Calculated properties

Crystal & Space group & Theory & Volume [Å³ per atom] \\
\hline
Ta4CoRu7Al4 & P-43m & DFT (r2SCAN) & 14 \\
N$_{5}$Sc$_{4}$Y & P$\bar{1}$ & DFT (r2SCAN) & 12 \\
Ag$_{2}$GeHgTe$_{4}$ & P$\bar{4}$2m & r2SCAN+rVV10 & 32 \\
CdAgF4 & I4/mcm, #140 & DFT (r2SCAN) & 13 \\